[r²SCAN+rVV10] MnVS4 (P2/m, no. 10): computed band gap = 0.0 eV
[HSE06 hybrid DFT] RbAmS4 (P4/nbm, no. 125): computed band gap = 1.3 eV
[r2SCAN meta-GGA] Ag2GeTe3 (Cmc21, no. 36), -1.5% isotropic strain within the (100) plane: computed band gap = 0.3 eV; vs observed: unstrained Ag2GeTe3 (phase not stated): band gap 0.25 eV (thermal gap, transport)
[rVV10] orthorhombic NaBF4: computed band gap = 7.7 eV
[DFT (PBEsol)] TaTiMoPd (P4mm), +4.5% shear strain between [100] and [001]: computed band gap = 0.0 eV
[PBEsol+DMFT] Sc2Co3Al (P63/mmc, no. 194), same cell size and shape as Sc2Co3In: computed band gap = 0.0 eV
[HSE06 hybrid DFT] KLiSnCl6 (P-31c, no. 163): computed band gap = 4.5 eV
[HSE06 hybrid DFT] LiAuGa2Te4 (I-42m, no. 121): computed band gap = 0.9 eV